Within DD-r2SCANH with spin-orbit coupling, SiAs (P63/mmc) is found to have an excess of the least direct gap over the band gap by DD-r2SCANH of 1.36 eV.